Calculated properties

crystal  space group  method  result
LiICl2  No. 166  SCAN  unit cell volume (hexagonal axes, Z = 3) 392.0 Å³
Sr3CoC3P3  No. 176  r2SCAN50  unit cell volume (20 atoms) 452.5 Å³